| Crystal | Symmetry | Case | Functional | Remark | Result |
|---|---|---|---|---|---|
| NaScO<sub>2</sub>(10-14) (R-3m) contacted by Ru<sub>4</sub>Si<sub>3</sub>(001) (Pnma) | - | - | r²SCAN+rVV10 with HSE06 band edges | this method failed a lab check: a barrier's change between two metals on one substrate | electron Schottky barrier 2.04 eV; hole Schottky barrier 3.75 eV |
| Ba2GeO2S2 | P21/m | electrons | HSE06 + SOC | - | (PF/τ)_max (300 K, abs(S) ≥ 100 μV/K) 3.8 ×10¹⁰ W/(m K² s); (PF/τ)_max (600 K, abs(S) ≥ 100 μV/K) 12 ×10¹⁰ W/(m K² s); (PF/τ)_max (900 K, abs(S) ≥ 100 μV/K) 28 ×10¹⁰ W/(m K² s) |
| Co8Ge | I4/mmm | - | r2SCAN | - | ρλ product along the least favorable axis 14.7 ×10⁻¹⁶ Ω m²; transport spin polarization 69 % |
| Rh3InSnSe2 | R-3m | - | r2SCAN | - | maximum phonon frequency 297 cm^-1; arithmetic mean of the phonon frequencies 147 cm^-1; Debye temperature θ<sub>D</sub> from the average phonon frequency 282 K; maximum phonon gap 0 cm^-1; E<sub>ZPE</sub> 27.3 meV/atom; c<sub>V</sub>(298 K) 0.237 J g⁻¹ K⁻¹ |
| Al<sub>2</sub>Ga<sub>3</sub>Zn<sub>2</sub> | Immm | - | r2SCAN | - | C<sub>abs</sub>/V of a small sphere in water (400–700 nm) 4.9 μm²/μm³; C<sub>abs</sub>/V of a small sphere in water (700–1350 nm) 1.5 μm²/μm³ |
| TaW | Cmmm | (001) surface, ending in Ta over W | r2SCAN | - | WF 4.80 eV |
| C<sub>24</sub>H<sub>34</sub>O<sub>6</sub> | C2 | - | r²SCAN+rVV10 shifted to the HSE06 gap | - | long-wavelength refractive index 1.66; high-frequency relative permittivity 2.77; n at 589 nm 1.70; static electronic birefringence 0.144; birefringence (λ = 589 nm) 0.164; Abbe number 28 |
| LuSi<sub>2</sub>NbO<sub>8</sub> | I-4 | - | r2SCAN | - | calculated bandgap 3.11 eV |